First-principles data

CaY2I6 in C2/m by r2SCAN (remark: the magnetic order is undecided) => site magnetic moment (max.) 0.44 μ_B, μ_0M_s 0.06 T, energy by which FM order is favored over the best competing order -1 meV per magnetic atom
LaTcRuSi2 in I-4m2 by r2SCAN => formation energy from the elements -0.78 eV atom⁻¹
Bi<sub>2</sub>AgKS<sub>4</sub> in Cmc2<sub>1</sub> by r2SCAN+D3 => calculated E<sub>g</sub> 1.13 eV
Ta<sub>2</sub>BaRb<sub>2</sub>O<sub>7</sub> in I4/mmm by HSE06 => calculated minimum direct band gap 3.94 eV
Ga<sub>2</sub>RhLi<sub>2</sub> in R-3m by r2SCAN => volume 13.9 Å3/atom
BiRb<sub>4</sub>Br<sub>3</sub> in P3<sub>1</sub>21 by r2SCAN+rVV10 => net magnetization 0.00 μB per atom
InTi<sub>2</sub>N MAX phase by PET-OMat-S (machine-learned potential) => volume 14.6 Å3/atom
ordered KTa<sub>0.5</sub>Nb<sub>0.5</sub>O<sub>3</sub> in Amm2, (001) plane strained biaxially by -0.75% by HSE06 => calculated E<sub>g</sub> 3.18 eV [experiment: unstrained KTa0.5Nb0.5O3 (alloy): band gap 3.6 eV]